According to DFT-r2SCAN, AuCrSe4 (P2/m) has an average self-force constant of Au of 197 N/m, an average self-force constant of Cr of 162 N/m and an average self-force constant of Se of 127 N/m.